Calculated properties

[r2SCAN+rVV10] RbSrPS4 (P2_1/m, #11): formation energy relative to the convex hull = 0.0 meV per atom, cohesive energy per atom = 4.05 eV per atom, D_calc = 2.97 g/cm³
[DFT-r2SCAN] Ta2MoAu (P4/mmm, #123): electronic density of states N(EF) with SO coupling = 0.70 per eV per atom
[PBEsol+U] Eu2GeSe4 (P2_1, #4): C44 = 18.4 GPa, C55 = 21.9 GPa, C66 = 15.6 GPa, C15 = -7.8 GPa, C25 = 1.8 GPa, C35 = 4.4 GPa
[DFT-r2SCAN] Y2MgGa2 (P4/mbm, #127): nearest-neighbour spacing d(Ga–Ga) = 2.57 Å, nearest-neighbour bond length d(Mg–Ga) = 2.94 Å, nearest-neighbour bond length d(Y–Ga) = 3.01 Å
[r2SCAN+rVV10] Rb3K4AgBr8 (C2/m, #12): n-type DOS effective mass = 0.42 m_e, effective density of states in the conduction band at room temperature = 6.8e+18 per cm³, energy difference between the first and second conduction bands = 1.85 eV, effective mass (holes) = 10 m_e, mdh* = 10 m_e, VB effective density of states at room temperature = 8.4e+20 per cm³
[r2SCAN+rVV10] Fr3BeCl5 (I4/mcm, #140): formation energy relative to the convex hull = 5 meV per atom, D_calc = 4.73 g/cm³, ΔHf (incl. SOC) = -2.165 eV per atom
[DFT-r2SCAN] CaLaNiFeO6(010) surface (Pc, #7): valence band maximum below the vacuum level = 5.8 eV
[DFT-r2SCAN] Ca3Fe4Ru2Si6 (C2/m, #12): D_calc = 4.83 g/cm³, cohesive energy per atom = 4.83 eV per atom, electronic density of states at the Fermi level N(EF) = 0.515 per eV per atom
[DFT-r2SCAN] ZrNbAl (Pmm2, #25): D_calc = 6.22 g/cm³, ΔE vs. competing phases = 14 meV per atom, cohesive energy per atom = 5.61 eV per atom, electronic density of states at the Fermi level N(EF) = 0.74 per eV per atom
[PET-MAD-S 1.6 (machine-learned potential)] YRh2NiB (P4/mmm, #123), [100] axis strained by +2%, remaining dimensions unchanged: lowest Γ-point phonon frequency excluding acoustic modes (imaginary reported as negative) = 59.01 cm⁻¹
[r2SCAN+rVV10 shifted to the HSE06 gap] RhOF (Pmmn, #59): refractive index n (λ → ∞) = 2.74, ε∞ = 7.53, 589 nm refractive index = 3.99, long-wavelength birefringence = 1.381, birefringence Δn at 589 nm = 3.848, energy at which direct absorption first reaches 1 per micrometre = 2.11 eV
[DFT-r2SCAN] Zn3FeCr8S16 (R3m): S 3p PDOS per atom integrated over occupied states = 4.8, normalized first moment of the occupied S 3p projected density of states about the VBM = -3.66 eV
[DFT-r2SCAN] Ruddlesden-Popper Ba2SnO4, 600 K: median free path of the heat carriers = 18 nm, median vg (heat carriers) = 2.7 km/s, median τ of heat-carrying phonons = 5.8 ps
[r2SCAN+rVV10] Al2Se3 (I4_1md, #109): formation energy relative to the convex hull = 25 meV per atom, cohesive energy per atom = 4.09 eV per atom, D_calc = 3.55 g/cm³; vs observed: Al2Se3 (defect wurtzite, P63mc): density = 3.91 g/cm³; Al2Se3 (phase not stated): cohesive energy = 3.93 eV per atom (heats of formation)
[DFT-r2SCAN] AgCu2PSe4 (I-42m): formation energy per atom = -0.2 eV per atom
[DFT-HSE06] Mn2GeCl6 (P-31m): net magnetization = 1.1 μ_B/atom
[DFT-r2SCAN] La2Ru2Ge (C2/c): C44 = 30.8 GPa, C55 = 19.0 GPa, C66 = 27.4 GPa, C15 = -10.4 GPa, C25 = 1.2 GPa, C35 = -16.2 GPa
[DFT-r2SCAN] Hf3GeO8 (P-43m, #215): ν_VRH = 0.321, isotropic aggregate VP = 6.379 km/s, polycrystalline transverse sound velocity = 3.277 km/s, elastic Debye temperature θD = 498.5 K
[DFT-r2SCAN] Sc4SiAsTe2 (P2/m, #10): CIELAB lightness L* = 68, colour parameter a* = 4, CIELAB yellow-blue coordinate b* = 2, CIELAB chroma C* = 4
[DFT-r2SCAN] TlVO2F2 (P2_1/m, #11): formation energy relative to the convex hull = 19 meV per atom, cohesive energy per atom = 4.81 eV per atom, D_calc = 5.61 g/cm³, ΔHf (incl. SOC) = -2.416 eV per atom
[DFT-HSE06] Ga2Al2AsSb3 (C2): computed largest energy gap near the Fermi level = 1.310 eV, computed E_LUMO − E_HOMO = 1.310 eV
[DFT-r2SCAN] SrAl2O(BO3)2 (R32, #155): hole effective mass mh* in the (001) plane = 16 m_e, mh* (∥ c) = 4.0 m_e
[DFT-r2SCAN] BaPtZn (P63/mmc) (remark: without LO-TO splitting): highest optical phonon frequency at Γ = 173 cm⁻¹
[r2SCAN+rVV10] Rb2Sb2SSe3 (P1, #1), arsenic replacing selenium (site 1 of 3), sublattice concentration 1/12: net μ_spin per cell = 1 Bohr magnetons, largest atomic spin magnetic moment = 0.302 Bohr magnetons